DFT results

We ran LDA on In2Pt in Fm-3m, no. 225 and found that its volume of the unit cell is 253.2 Å³, its number of formula units Z is 4 and its volume per atom is 21.10 Å³. When RbKO2 in P-62m is calculated with r2SCAN, the volume of the unit cell (12 atoms) is 231.4 Å³. We ran r²SCAN+rVV10 on Au3Bi2K3 in P63mc, no. 186 and found that its volume of the unit cell (16 atoms) is 557.8 Å³. When N2Ta2Ti3Zr3 in Fmmm, no. 69 is calculated with HSE06, the volume of the unit cell is 644.8 Å³ and the number of formula units Z is 4.